Computed values

When K11LiMn4O16 (space group I-42m, no. 121) is calculated with r²SCAN+U, the VB1–VB2 splitting in the spin channel of the VBM is 0.01 eV.
We ran r²SCAN+U on CaHO12P3V2 (space group P21/c, no. 14) and found that its VB1–VB2 splitting in the spin channel of the VBM is 0.00 eV.
We ran r²SCAN+rVV10 on K6MnSe4 (space group P63mc) and found that its VB1–VB2 splitting in the spin channel of the VBM is 0.00 eV.
When C4H9Br3FMnN (space group P21, no. 4) is calculated with r²SCAN+rVV10, the VB1–VB2 splitting in the spin channel of the VBM is 0.03 eV.